Simulation summary

Formula  Symmetry  System  Theory  Remark  Result
BaIn2Sb4  Pnma  temperature: 600, carriers: electrons, doping: 19  r2SCAN  -  AMSET input longitudinal modulus 61 GPa
CuAuF4  C2/m  -  r²SCAN+D3(BJ)  doubtful: two programs disagree under rVV10  mean nearest-neighbor separation 1.924 Å; Au–neighbour distance averaged over the 4 closest atoms 2.098 Å; Cu–neighbour distance averaged over the 4 closest atoms 1.890 Å
BaAg2AsSe4  I222  -  r²SCAN+rVV10  -  unscreened Drude plasma energy 1.85 eV; minimum unscreened ħω_p over polarizations 1.55 eV; lowest plasmon energy ħω_pl 0.57 eV; interband absorption onset energy 0.70 eV; energy width of the transparent range above the plasmon 0.13 eV; solar energy absorption of an opaque layer 70 %
HfZrMoN$_2$  R3m  -  r2SCAN  -  electron-phonon resistivity at 300 K 57.9 micro-ohm cm
Pt8Zn2As  P4/mmm  -  r2SCAN  -  Pt 5d PDOS per atom integrated over occupied states 9.0; normalized first moment of the occupied Pt 5d projected density of states about E$_F$ -3.28 eV; Zn 3d PDOS per atom integrated over occupied states 10; normalized first moment of the occupied Zn 3d projected density of states about E$_F$ -7.04 eV; As 4s PDOS per atom integrated over occupied states 1.6; normalized first moment of the occupied As 4s projected density of states about E$_F$ -12.49 eV
Y$_3$Ir$_2$Ge$_4$  C2/m  -  r2SCAN  -  absorptive part of the interband relative permittivity at 0.5 eV 37; absorptive part of the interband relative permittivity at 0.75 eV 41; absorptive part of the interband relative permittivity at 1 eV 32; absorptive part of the interband relative permittivity at 1.25 eV 26; absorptive part of the interband relative permittivity at 1.5 eV 19; absorptive part of the interband relative permittivity at 2 eV 18
(001)-oriented Ag6CrSiO8 surface  No. 141  terminated by 4 Ag, with 4 O beneath  r2SCAN  -  electron work function 4.34 eV
FeIr$_4$Zn$_2$Ge  P4/mmm  193Ir Mössbauer resonance  r2SCAN  -  isomeric shift of iridium referred to Ir metal -1.00 mm/s
ordered ZnSe$_{0.875}$S$_{0.125}$  F-43m  -  r2SCAN  -  rate of change of the band gap with pressure 62.4 meV/GPa; calculated bandgap volume deformation potential α$_V$ -4.16 eV; bulk modulus under hydrostatic loading 66.6 GPa
ScHfN$_2$  I4$_1$/amd  -  r2SCAN  -  smallest principal value of ħω_p 6.49 eV; second-largest principal plasma energy ħω_p as a fraction of the largest 1; solar absorption efficiency of a flat surface 24 %; daylight transmittance at a film thickness of 10 nm 90 %; negative of the ratio of the real to the imaginary part of the permittivity at 633 nm 6.90; optical reflectance for 633 nm light 90 %
Sc$_5$Sn$_2$Sb  I4/mcm  neutral H interstitial, supercell of 32 atoms  r²SCAN+SOC  -  mean density of states in a window of roughly ±0.4 eV centred on E$_F$ 1.027 states/eV per atom
TlCl$_2$Br  Cm  free-standing 2D crystal, 1L  PET-OMat-S+D3(BJ) (machine-learned potential)  -  cleavage energy 0.18 J m⁻²
Cu$_2$CdSnS$_2$TeSe  P1  -  r²SCANh  -  calculated band gap 0.69 eV
SrLaAuO$_3$  Cmcm  hole carriers  HSE06+SOC  -  peak relaxation-time-normalized power factor at 300 K 11 ×10¹⁰ W/(m K² s); peak relaxation-time-normalized power factor at 600 K 17 ×10¹⁰ W/(m K² s); peak relaxation-time-normalized power factor at 900 K 19 ×10¹⁰ W/(m K² s)
TiWP$_2$  Imm2  -  r2SCAN  -  L* 77; CIE 1976 a* coordinate -1; CIELAB yellow-blue coordinate b* 4; chroma C* 4
K$_2$CaIBr$_3$  Cm  +2% [010] uniaxial strain  MS0  -  energy relative to the unstrained structure 1.276 meV/atom; uniaxial stress (+ tensile, − compressive) 0.601 GPa
(001)-oriented NdPd2Si2 surface  No. 139  Nd-terminated, with Si beneath  r2SCAN  -  electron work function 2.64 eV
SrSnTa$_2$O$_7$  I-4m2  -  r²SCAN+SOC  The undoped crystal's own electrons and holes change the coefficient by 10 μV/K or more up to 10¹⁸ per cm³ at 600 K and up to 10¹⁹ at 900 K, and the second set's often at heavier doping and lower temperature too. Those values, of which some even have their sign reversed, hang on the gap, and on giving electrons and holes the same relaxation time. r2SCAN usually makes a gap too narrow. HSE06 gives these bands a gap of 1.33 eV  thermopower of the undoped material at 600 K assuming DOS-proportional scattering -470 uV/K; thermopower of the undoped material at 900 K assuming DOS-proportional scattering -315 uV/K
TlZnBr$_3$  P1  -  r²SCAN+rVV10  -  conduction-band effective mass 0.63 mₑ
orthorhombic perovskite strontium zirconate  Pnma  -  r²SCAN+rVV10  -  atomization energy per atom 6.95 eV atom⁻¹
CaCd$_2$P$_2$  P-3m1  -  r²SCAN+SOC  -  thermopower of the undoped material at 900 K assuming DOS-proportional scattering -596 uV/K
Ra$_2$PtCmO$_6$  Fm-3m  -  r2SCAN  -  real relative permittivity (n² − k²) at 633 nm 4.1; imaginary permittivity ε″ at 633 nm 0.43
SrTeO$_3$ (strontium tellurite)  P2$_1$/c  -  HSE06  -  formation energy from the elements -1.95 eV atom⁻¹
TaRu$_3$  Pm-3m  -  HSE06  -  volume 14.3 Å3/atom
Hf$_4$Mn$_3$Ru  P4/mmm  -  r2SCAN  -  Hf 5d PDOS per atom integrated over occupied states 3.1; normalized first moment of the occupied Hf 5d projected density of states about E$_F$ -2.16 eV; Mn 3d PDOS per atom integrated over occupied states 5.9; normalized first moment of the occupied Mn 3d projected density of states about E$_F$ -1.59 eV; Ru 4d PDOS per atom integrated over occupied states 7.4; normalized first moment of the occupied Ru 4d projected density of states about E$_F$ -2.49 eV
Ti$_4$SiC$_2$  Cmcm  -  r2SCAN  -  absorptive part of the interband relative permittivity at 0.5 eV 49; absorptive part of the interband relative permittivity at 0.75 eV 35; absorptive part of the interband relative permittivity at 1 eV 26; absorptive part of the interband relative permittivity at 1.25 eV 20; absorptive part of the interband relative permittivity at 1.5 eV 16; absorptive part of the interband relative permittivity at 2 eV 16
Cm$_4$Rh$_3$Cu  Pmm2  -  r2SCAN  -  volume 21.8 Å3/atom
CsSrZnCl$_5$  C2/c  -  r²SCAN+rVV10  -  m* of holes at 14° from the normal to (100) 3.9 mₑ; m$_h$ at 14° to [001] 7.2 mₑ; b-axis hole mass m$_h$,b 7.8 mₑ
MnPtSe$_4$  C2/m  T = 600 K  r²SCAN+rVV10  -  median velocity of phonons carrying heat along the best-conducting direction 1.9 km s⁻¹; median phonon scattering time for heat-carrying modes in the direction of best heat conduction 9.8 ps
K$_2$NaNpF$_6$  P2$_1$/c  -  HSE06  -  calculated band gap 2.87 eV
TeSe2  C2/m  +1% uniaxial strain along [001]  optPBE-vdW  -  lowest optical-branch frequency at the BZ center (negative for an imaginary mode) -69.10 cm^-1
AgMnIrCl6  P-31c  -  r²SCAN+U  -  electric field gradient (EFG) V$_{zz}$ at silver nuclei -2.03 ×10²¹ V/m²; asymmetry parameter of the electric field gradient at Ag 0.00; electric field gradient (EFG) V$_{zz}$ at manganese nuclei 1.08 ×10²¹ V/m²; asymmetry parameter of the electric field gradient at Mn 0.00; size of the Mn NMR quadrupolar coupling C$_Q$ 8.60 MHz; highest NQR transition frequency for Mn 2.58 MHz